| Crystal | Symmetry | Functional | Total spin moment [μB/formula unit] |
|---|---|---|---|
| CaMoO3 (calcium molybdenum oxide) | Imma | r2SCAN+rVV10 | 0.00 |
| V2Se2O11 | C2/c | PBE+U | 0.00 |